{"formula": "HfTiAg10", "sg": "I4/mmm, no. 139", "xc": "HSE06", "conventional cell volume (24 atoms) [Å³]": 431.1}
{"formula": "chalcopyrite CdSiAs2", "xc": "r2SCAN+rVV10", "cell volume V [Å³]": 378.7, "number of atoms in the cell": 16}
{"formula": "K2Fe3PdO6", "sg": "R-3m", "xc": "PBE+U", "volume of the conventional unit cell (hexagonal axes) [Å³]": 612.0, "number of atoms in the cell": 36}
{"formula": "C10H6Ga2F4N4", "sg": "C2/m", "xc": "rVV10", "cell volume (52 atoms) [Å³]": 614.2, "volume per atom [Å³]": 11.81}